Calculated properties

Mn5FeCo4 [P4/mmm]
functional: r²SCAN
remark: doubtful
total magnetic moment: 19.17 μB per formula unit

FeRhIr3B3 [Pmmm]
functional: r²SCAN
total magnetic moment: 0.00 μB per formula unit